Calculations on Sr$_{2}$IrB$_{10}$ (Pbam, #55) with r2SCAN yield a formation energy of -0.5 eV per atom.
Calculations on LaRh$_{2}$AsP (P4/nmm, #129) with r2SCAN yield a mean Bader basin volume (La) of 20.0 Å³, a mean Bader basin volume (Rh) of 17.6 Å³, a mean Bader basin volume (As) of 16.8 Å³ and a mean Bader basin volume (P) of 16.7 Å³.